Calculated properties

* BiNb₃O₉ (P2₁/m): DFT (r2SCAN) unit-cell volume (26 atoms) 334.4 Å³, volume per atom 12.86 Å³
* AlC₂SeTi₄ (P-6m2): PET-OMAD-S (machine-learned potential) unit-cell volume (8 atoms) 106.9 Å³, volume per atom 13.36 Å³
* CaB2C2 (I4/mcm): r2SCAN+rVV10 unit-cell volume 209.4 Å³, number of formula units Z 4
* Fe₈Ni₃O₁₈Te (P3): r2SCAN+U unit-cell volume 307.8 Å³, number of formula units Z 1
* Fe₂Sn₃V (Cmmm): DFT (r2SCAN) unit-cell volume 230.3 Å³, number of atoms in the cell 12
* F₃SrTl (R-3m): DFT (r2SCAN) unit-cell volume (hexagonal axes) 592.5 Å³, number of atoms in the cell 30
* TaSn2 (Fddd): SevenNet-0 (machine-learned potential) unit-cell volume 1082 Å³, number of formula units Z 16, volume per atom 22.54 Å³
* ordered Ge₀.₈₇₅Sn₀.₁₂₅ (Amm2): GFN1-xTB (tight binding) unit-cell volume 403.7 Å³, number of atoms in the cell 16
* Br₂F₄PtRb₂ (I4/mmm): DFT (r2SCAN) unit-cell volume (Z = 2) 400.5 Å³
* HfNb (Cm): DFT (r2SCAN) unit-cell volume 241.0 Å³, number of formula units Z 6
* AlMg₂NaS₂Se₂ (Fmm2): hybrid DFT (HSE06) unit-cell volume 781.9 Å³, number of atoms in the cell 32
* Ag₄Au₃In₂ (C2/m): hybrid DFT (HSE06) unit-cell volume 331.8 Å³, number of formula units Z 2, volume per atom 18.44 Å³
* Cu₂PS₄ (I-42m): PET-OMat-S (machine-learned potential) unit-cell volume 274.7 Å³, number of formula units Z 2, volume per atom 19.62 Å³
* ordered Mg₀.₅Cd₀.₅S₀.₅Se₀.₅ (P3m1): MACE-MPA-0 (machine-learned potential) unit-cell volume (4 atoms) 106.9 Å³
* In3Ge (I4/mmm): DFT (r2SCAN) unit-cell volume (8 atoms) 196.9 Å³
* ordered K₀.₅Na₀.₅InTe₂ (P4/mcc): r2SCAN+rVV10 unit-cell volume (16 atoms) 516.8 Å³
* Be₂Co₄ScV (R-3m): DFT (PBE) unit-cell volume (hexagonal axes, Z = 3) 266.2 Å³, volume per atom 11.09 Å³
* YRh6As4 (P-6m2): DFT (r2SCAN) unit-cell volume (11 atoms) 170.9 Å³, volume per atom 15.54 Å³
* Ca₇Cu₇F₃₂PbSr (P2): r2SCAN+U unit-cell volume 629.8 Å³, number of formula units Z 1
* cubic perovskite BaMoO₃: DFT (r2SCAN) unit-cell volume (Z = 1) 66.65 Å³
* SbSn₃ (Imm2): r2SCAN+rVV10 unit-cell volume 221.8 Å³, number of atoms in the cell 8, volume per atom 27.72 Å³
* Au₂BiSr₂ (P4/mbm): DFT (PBE) unit-cell volume 292.7 Å³, number of formula units Z 2
* GeNi₂SiZr (I4mm): PET-OMat-S (machine-learned potential) unit-cell volume (30 atoms) 429.8 Å³
* Ge₃N₈Si₂Ti (Pm): DFT (r2SCAN) unit-cell volume 166.8 Å³, number of atoms in the cell 14
* In7Zr10N15 (P-3m1): DFT (PBEsol) unit-cell volume 482.6 Å³, number of atoms in the cell 32
* AlN₃Sc₂ (C2/m): SevenNet-0 (machine-learned potential) unit-cell volume 253.6 Å³, number of formula units Z 4
* AgGa (R-3m): DFT (LDA) unit-cell volume (hexagonal axes, Z = 3) 97.42 Å³
* CoF₆Ni (P4₂nm): PBE+U unit-cell volume 187.4 Å³, number of atoms in the cell 16, volume per atom 11.71 Å³
* LaPtZr (Pnma): DFT (r2SCAN) unit-cell volume (12 atoms) 297.2 Å³
* Cl₄F₂GeRb₂ (I4/mmm): r2SCAN+D3(BJ)-ATM unit-cell volume (Z = 2) 443.5 Å³
* CsPSSe2 (Immm): MS1 unit-cell volume (20 atoms) 734.6 Å³
* Sc3Hf2TiC4 (P3m1): DFT (r2SCAN) unit-cell volume (Z = 2) 298.6 Å³, volume per atom 14.93 Å³